Crystal  Space group  Theory  Result
BaSeS3  R3m  r2SCAN meta-GGA  conventional cell volume (hexagonal axes) 406.8 Å³; number of formula units Z 3
Y4LiZn  P4/mmm  r²SCAN+D3(BJ)+SOC  unit cell volume (6 atoms) 160.4 Å³
Cd2Zn3Te2O3  P1  r2SCAN meta-GGA  unit cell volume (Z = 1) 187.3 Å³; volume per atom 18.73 Å³
Na2Nb3B10  R-3m  DFT (PBE)  unit cell volume (hexagonal axes, Z = 3) 469.8 Å³
AlBAs2  Cmm2  rev-vdW-DF2  volume of the conventional unit cell (8 atoms) 181.4 Å³
InGaO3  R32  r2SCAN meta-GGA  volume of the conventional unit cell (hexagonal axes) 336.3 Å³; number of atoms in the cell 30; volume per atom 11.21 Å³
In2AsPSe6Te2  P1  DFT (PBEsol)  unit cell volume 350.3 Å³; number of formula units Z 1
Ag2SbGaSe4  Ama2  DFT (PBEsol)  unit cell volume (32 atoms) 862.0 Å³; volume per atom 26.94 Å³